DFT results

DFT-PBEsol run on trigonal Ni3PtSiTi (P3m1, trigonal) finished: volume of the unit cell (12 atoms) = 148.6 Å³, volume per atom = 12.38 Å³